First-principles data

| Compound | Symmetry | Method | Cell volume (8 atoms) [Å³] | Volume per atom [Å³] |
|---|---|---|---|---|
| B4PN3 | P-43m | PET-OMAD-S (machine-learned potential) | 58.51 | 7.313 |